Computed values

1. Sn$_{3}$WO$_{8}$ (Immm, #71): DFT-PBE formation energy -1.63 eV per atom
2. Hg$_{3}$Ge$_{2}$O$_{5}$ (C2, #5): DFT (r2SCAN) formation energy -1.14 eV per atom
3. W2CrB4 (Immm): DFT (r2SCAN) formation energy -0.34 eV per atom
4. BeI$_{2}$ (I-42d, #122), spin polarization neglected: r²SCAN+rVV10 formation energy -0.64 eV per atom; vs expt.: BeI2 (phase not stated): formation enthalpy = -192.5 kJ/mol (298.15 K)
5. Hf$_{2}$CSn MAX phase: PET-OMat-S (machine-learned potential) formation energy -0.81 eV per atom
6. Tb$_{3}$Pd$_{4}$In (P4/mmm, #123): DFT (r2SCAN) formation energy -0.85 eV per atom
7. PbFeO(BO$_{3}$) (Pnma, #62): DFT (r2SCAN) formation energy -1.78 eV per atom
8. Mn$_{2}$CuAl (P4/nmm, #129): r²SCAN+rVV10 formation energy -0.19 eV per atom
9. Ta$_{4}$Ni$_{3}$Zn (Fm-3m, #225): DFT (r2SCAN) formation energy 0.52 eV per atom
10. NaTa$_{2}$H$_{7}$ (Cmcm, #63): DFT-PBE formation energy -0.16 eV per atom
11. TlCuThTeSe$_{2}$ (Cmcm, #63): r²SCAN+rVV10 formation energy -1.09 eV per atom
12. GdNiC2 (Amm2): DFT (r2SCAN) formation energy -0.39 eV per atom
13. ZrTa$_{2}$Mo (Fm-3m, #225): r²SCAN+rVV10 formation energy 0.08 eV per atom
14. K$_{8}$Li$_{5}$Be$_{7}$AlF$_{30}$ (Pmm2, #25): r²SCAN+rVV10 formation energy -3.38 eV per atom
15. HfTaMoRe$_{3}$ (P-3m1, #164): DFT (r2SCAN) formation energy -0.23 eV per atom
16. VNbCS (R3m, #160): MACE-MPA-0 (machine-learned potential) formation energy -0.70 eV per atom